Calculated properties

r2SCAN+rVV10 predicts that W2As4S7 in R3 has a cell volume V (hexagonal axes, Z = 6) of 1867 Å³.
r²SCAN gives Au3Cu3Ta2Te8 in R3m a cell volume V (hexagonal axes, 48 atoms) of 1378 Å³.
r2SCAN+U predicts that O6W2Y in C2/m has a volume of the conventional unit cell (18 atoms) of 241.7 Å³.
LDA gives SnTi2Zn in P4/mmm a unit-cell volume of 64.71 Å³ and a number of formula units Z of 1.